SmRh2Ge2 (space group I4/mmm) / DFT-r2SCAN / energy above hull: 0.0 meV/atom / states at Fermi level: 0.52 per eV per atom / unenhanced Sommerfeld coefficient: 6.10 mJ/(mol K²) / density: 9.38 g/cm³
PuVBr6 (space group C2/m, no. 12) / r2SCAN+U+rVV10 / energy above hull: 73 meV/atom / states at Fermi level: 0.31 per eV per atom / unenhanced Sommerfeld coefficient: 5.92 mJ/(mol K²) / density: 5.28 g/cm³ / formation energy with spin-orbit coupling: -1.414 eV/atom
Sr3Zn2In9 (space group Immm, no. 71) / DFT-r2SCAN / energy above hull: 53 meV/atom / cohesive energy: 2.52 eV/atom / states at Fermi level: 0.37 per eV per atom / unenhanced Sommerfeld coefficient: 12.2 mJ/(mol K²) / density: 6.38 g/cm³
TiFeCoNi (space group Pmmm, no. 47) / DFT-r2SCAN / energy above hull: 108 meV/atom / cohesive energy: 4.92 eV/atom / states at Fermi level: 0.52 per eV per atom / unenhanced Sommerfeld coefficient: 4.92 mJ/(mol K²) / density: 7.73 g/cm³